First-principles data

We ran r2SCAN shifted to the HSE06 gap on Fr₂KAgF₆ [Fm3̄m] and found that its refractive index n (λ → ∞) is 1.66, its electronic part of the relative permittivity (εel) is 2.74, its 589 nm refractive index is 1.70, its constringence is 16, its energy at which direct absorption first reaches 1 per micrometre is 3.08 eV and its computed optical absorption onset relative to Eg is 0.00 eV.
When Cu₃Ga₂(SeO₃)₆ [P2₁/c] is calculated with r2SCAN shifted to the HSE06 gap, the refractive index n (λ → ∞) is 1.91, the electronic part of the relative permittivity (εel) is 3.64, the 589 nm refractive index is 1.95, the static electronic birefringence is 0.059, the Δn at 589 nm is 0.055 and the constringence is 24.
When BaMg2As2 [Fddd] is calculated with r2SCAN+rVV10 shifted to the HSE06 gap, the refractive index n (λ → ∞) is 2.83, the electronic part of the relative permittivity (εel) is 8.04, the 589 nm refractive index is 3.35, the static electronic birefringence is 0.150, the Δn at 589 nm is 0.362 and the energy at which direct absorption first reaches 1 per micrometre is 1.67 eV.
We ran r2SCAN+rVV10 shifted to the HSE06 gap on Na₂Se₂ [P6₃/mmc] and found that its refractive index n (λ → ∞) is 2.24, its electronic part of the relative permittivity (εel) is 5.00, its 589 nm refractive index is 2.37, its static electronic birefringence is 0.592, its Δn at 589 nm is 1.062 and its energy at which direct absorption first reaches 1 per micrometre is 1.43 eV.
When Cs₂Zr(BO₃)₂ [R3̄m] is calculated with r2SCAN+rVV10 shifted to the HSE06 gap, the refractive index n (λ → ∞) is 1.77, the electronic part of the relative permittivity (εel) is 3.13, the 589 nm refractive index is 1.79, the static electronic birefringence is 0.086, the Δn at 589 nm is 0.092 and the constringence is 49.
We ran r2SCAN+U shifted to the HSE06 gap on VAsO₂Cl [P2₁/m] and found that its refractive index n (λ → ∞) is 2.02, its electronic part of the relative permittivity (εel) is 4.10, its 589 nm refractive index is 2.07, its static electronic birefringence is 0.136, its Δn at 589 nm is 0.147 and its constringence is 30.
We ran r2SCAN+rVV10 shifted to the HSE06 gap on KCuThSeS₂ [Cmcm] and found that its refractive index n (λ → ∞) is 2.34, its electronic part of the relative permittivity (εel) is 5.48, its 589 nm refractive index is 2.48, its static electronic birefringence is 0.252, its Δn at 589 nm is 0.321 and its constringence is 12.
When NdMnO4 [I41/amd] is calculated with r2SCAN+U shifted to the HSE06 gap, the refractive index n (λ → ∞) is 2.06, the electronic part of the relative permittivity (εel) is 4.26, the 589 nm refractive index is 2.14, the static electronic birefringence is 0.178, the Δn at 589 nm is 0.202 and the constringence is 18.
We ran r2SCAN+U shifted to the HSE06 gap on TiTa₂O₆ [P4₂/mnm] and found that its refractive index n (λ → ∞) is 2.92, its electronic part of the relative permittivity (εel) is 8.52, its 589 nm refractive index is 2.35, its static electronic birefringence is 0.287, its Δn at 589 nm is 0.601 and its energy at which direct absorption first reaches 1 per micrometre is 0.94 eV.
We ran r2SCAN+rVV10 shifted to the HSE06 gap on Rb₃Pb₂PaS₆ [C2/m] and found that its refractive index n (λ → ∞) is 2.34, its electronic part of the relative permittivity (εel) is 5.46, its 589 nm refractive index is 2.48, its static electronic birefringence is 0.208, its Δn at 589 nm is 0.272 and its constringence is 12.
When Eu₂SiS₄ [P2₁/m] is calculated with r2SCAN shifted to the HSE06 gap, the refractive index n (λ → ∞) is 2.27, the electronic part of the relative permittivity (εel) is 5.14, the 589 nm refractive index is 2.57, the static electronic birefringence is 0.127, the Δn at 589 nm is 0.381 and the energy at which direct absorption first reaches 1 per micrometre is 2.08 eV.
We ran r2SCAN+rVV10 shifted to the HSE06 gap on K3AcNp2S6 [C2/m] and found that its refractive index n (λ → ∞) is 2.27, its electronic part of the relative permittivity (εel) is 5.13, its 589 nm refractive index is 2.68, its static electronic birefringence is 0.295, its Δn at 589 nm is 0.757 and its energy at which direct absorption first reaches 1 per micrometre is 1.97 eV.